Calculated properties

Task: estimate the HSE result for MgZn2Cd3Se3Te3 (Cm).
Answer: cell volume V 710.0 Å³ and number of atoms in the cell 24